Computed values

With GGA-PBE, we obtain for Y2RhPtGa2 [Pmn2_1] a cell volume V (12 atoms) of 233.5 Å³ and a volume per atom of 19.46 Å³.
With r²SCAN, we obtain for Cs3Ag [Cmcm] a conventional cell volume (Z = 4) of 1361 Å³ and a volume per atom of 85.04 Å³.